Calculated properties

HSE06 + SOC run on barium hafnium titanium oxide (Ba₃Hf₂TiO₉) in P-3m1, no. 164, electron carriers finished: largest ratio of power factor to scattering time at room temperature with a thermopower of at least 100 μV/K in magnitude = 20 ×10¹⁰ W/(m K² s)
r²SCAN + SOC run on SnGeS₃ in P2₁/c, no. 14, free holes finished: largest ratio of power factor to scattering time at room temperature with a thermopower of at least 100 μV/K in magnitude = 4.6 ×10¹⁰ W/(m K² s), largest ratio of power factor to scattering time at 600 K with a thermopower of at least 100 μV/K in magnitude = 13 ×10¹⁰ W/(m K² s)
r²SCAN + SOC run on copper indium zirconium sulfide (CuInZrS₃) in Cmcm, no. 63, free holes (remark: The undoped crystal's own electrons and holes change the coefficient by 10 μV/K or more up to 10¹⁸ per cm³ at 600 K and up to 10¹⁹ at 900 K, and the second set's often at heavier doping and lower temperature too. Those values hang on the gap, and on giving electrons and holes the same relaxation time. r2SCAN usually makes a gap too narrow. HSE06 gives these bands a gap of 1.14 eV) finished: max. power factor/τ (T = 300 K) = 7.5 ×10¹⁰ W/(m K² s), max. power factor/τ (T = 600 K) = 18 ×10¹⁰ W/(m K² s), max. power factor/τ (T = 900 K) = 32 ×10¹⁰ W/(m K² s)
r²SCAN + SOC run on ordered CdSn₀.₅Si₀.₅P₂ in I-4, no. 82, free holes finished: max. power factor/τ (T = 300 K) = 20 ×10¹⁰ W/(m K² s), max. power factor/τ (T = 600 K) = 54 ×10¹⁰ W/(m K² s), max. power factor/τ (T = 900 K) = 77 ×10¹⁰ W/(m K² s)
HSE06 + SOC run on Ba4SbPO in I4mm, holes finished: largest ratio of power factor to scattering time at 600 K with a thermopower of at least 100 μV/K in magnitude = 8.4 ×10¹⁰ W/(m K² s), largest ratio of power factor to scattering time at 900 K with a thermopower of at least 100 μV/K in magnitude = 18 ×10¹⁰ W/(m K² s)
r²SCAN + SOC run on gallium tantalum fluoride (GaTaF₆) in Fm-3m, no. 225, electron carriers (remark: The electrons are so heavy that they may hop rather than move in bands, which the calculation assumes) finished: max. power factor/τ (T = 300 K) = 5.7 ×10¹⁰ W/(m K² s), max. power factor/τ (T = 600 K) = 3.8 ×10¹⁰ W/(m K² s), max. power factor/τ (T = 900 K) = 2.7 ×10¹⁰ W/(m K² s)
r²SCAN + SOC run on delafossite LuAgO₂, electron carriers finished: max. power factor/τ (T = 300 K) = 3.5 ×10¹⁰ W/(m K² s), max. power factor/τ (T = 600 K) = 9.5 ×10¹⁰ W/(m K² s), max. power factor/τ (T = 900 K) = 17 ×10¹⁰ W/(m K² s)
r²SCAN + SOC run on In₂GeTe in I-42d, no. 122, electron carriers (remark: The undoped crystal's own electrons and holes change the coefficient by 10 μV/K or more up to 10¹⁸ per cm³ at 600 K and up to 10¹⁸ at 900 K, and the second set's often at heavier doping and lower temperature too. Those values hang on the gap, and on giving electrons and holes the same relaxation time. r2SCAN usually makes a gap too narrow. HSE06 gives these bands a gap of 0.36 eV) finished: max. power factor/τ (T = 300 K) = 0.44 ×10¹⁰ W/(m K² s), max. power factor/τ (T = 600 K) = 1.6 ×10¹⁰ W/(m K² s), max. power factor/τ (T = 900 K) = 4.4 ×10¹⁰ W/(m K² s)
r²SCAN + SOC run on ordered Hf₀.₅Ti₀.₅O₂ in I-4m2, no. 119, free holes finished: max. power factor/τ (T = 300 K) = 10 ×10¹⁰ W/(m K² s), max. power factor/τ (T = 600 K) = 26 ×10¹⁰ W/(m K² s), max. power factor/τ (T = 900 K) = 42 ×10¹⁰ W/(m K² s)
HSE06 + SOC run on magnesium beryllium telluride (MgBeTe₂) in I-42d, no. 122, electron carriers finished: largest ratio of power factor to scattering time at room temperature with a thermopower of at least 100 μV/K in magnitude = 2.6 ×10¹⁰ W/(m K² s), largest ratio of power factor to scattering time at 600 K with a thermopower of at least 100 μV/K in magnitude = 14 ×10¹⁰ W/(m K² s)
r²SCAN + SOC run on BiGeF₇ in P2₁, no. 4, free holes finished: max. power factor/τ (T = 300 K) = 6.1 ×10¹⁰ W/(m K² s), max. power factor/τ (T = 600 K) = 15 ×10¹⁰ W/(m K² s), max. power factor/τ (T = 900 K) = 21 ×10¹⁰ W/(m K² s)
r²SCAN + SOC run on ordered MgSn₀.₅Si₀.₅As₂ in I-4, no. 82, free holes finished: max. power factor/τ (T = 300 K) = 12 ×10¹⁰ W/(m K² s), max. power factor/τ (T = 600 K) = 38 ×10¹⁰ W/(m K² s), max. power factor/τ (T = 900 K) = 59 ×10¹⁰ W/(m K² s)